Computed values

- Sc3Mn2Co7 (space group R-3m): DFT (r2SCAN) calculated E<sub>g</sub> 0.00 eV
- Ag<sub>4</sub>Ca<sub>2</sub>Ba<sub>3</sub> (space group C2/m): DFT (r2SCAN) worst-axis resistivity scaling figure of merit ρ<sub>0</sub> × λ 52.4 ×10⁻¹⁶ Ω m², charge-current spin polarization P<sub>j</sub> -3 %
- NiCuLa<sub>2</sub>O<sub>6</sub> (space group R-3): r²SCAN+U magnetic moment per atom 0.10 Bohr magnetons per atom
- Ir<sub>2</sub>WTa (space group P4/mmm): DFT (r2SCAN) N(E<sub>F</sub>) including spin-orbit coupling 0.63 per eV per atom, SOC-corrected cohesive energy 7.45 eV atom⁻¹
- Zn<sub>4</sub>AuCu<sub>4</sub> (space group I4/mmm): DFT (r2SCAN) bulk modulus B<sub>0</sub> 136 GPa
- CoMn<sub>2</sub>Cr (space group Fm-3m), biaxially strained by +1.6% in the (110) plane: PBEsol+DMFT calculated E<sub>g</sub> 0.00 eV
- Ba/3C-SiC(001) Schottky contact: DFT (r2SCAN) areal energy density of the interface 1.46 J/m^2
- Ga<sub>6</sub>PtMg (space group C2/m): DFT (r2SCAN) Pt 5d projected DOS at the Fermi level (states/eV per Pt atom) 0.15, Ga 4s projected DOS at the Fermi level (states/eV per Ga atom) 0.065, Ga 4p projected DOS at the Fermi level (states/eV per Ga atom) 0.30